First-principles data

Within GW (G0W0 from r²SCAN), Mg₆SiO₈ (space group Fm3̄m) (start: r²SCAN) is found to have a calculated VBM–CBM gap of 8.45 eV.